Crystal	Symmetry	Functional	Result
cubic YbLiFr<sub>2</sub>Cl<sub>6</sub>	Fm-3m	r2SCAN+rVV10	francium electric field gradient (V<sub>zz</sub>) -0.20 ×10²¹ V/m²; EFG asymmetry parameter η at the Fr site 0.00; lithium electric field gradient (V<sub>zz</sub>) 0.00 ×10²¹ V/m²; chlorine electric field gradient (V<sub>zz</sub>) 5.46 ×10²¹ V/m²; EFG asymmetry parameter η at the Cl site 0.13; magnitude of e²qQ/h at the Cl site 10.8 MHz
ErFeB4	Pbam	DFT-r2SCAN	iron electric field gradient (V<sub>zz</sub>) -1.21 ×10²¹ V/m²; EFG asymmetry parameter η at the Fe site 0.50
monoclinic TcAg<sub>3</sub>Br<sub>2</sub>F<sub>6</sub>	C2/m	DFT-r2SCAN	technetium electric field gradient (V<sub>zz</sub>) -2.09 ×10²¹ V/m²; EFG asymmetry parameter η at the Tc site 0.23; magnitude of e²qQ/h at the Tc site 6.53 MHz; highest ν<sub>NQR</sub>(Tc) 1.08 MHz; bromine electric field gradient (V<sub>zz</sub>) 19.9 ×10²¹ V/m²; EFG asymmetry parameter η at the Br site 0.82
orthorhombic NiCoFeTa	Pmmm	DFT-r2SCAN	cobalt electric field gradient (V<sub>zz</sub>) 1.84 ×10²¹ V/m²; EFG asymmetry parameter η at the Co site 0.25; magnitude of e²qQ/h at the Co site 18.7 MHz; highest ν<sub>NQR</sub>(Co) 3.99 MHz; nickel electric field gradient (V<sub>zz</sub>) 1.43 ×10²¹ V/m²; EFG asymmetry parameter η at the Ni site 0.75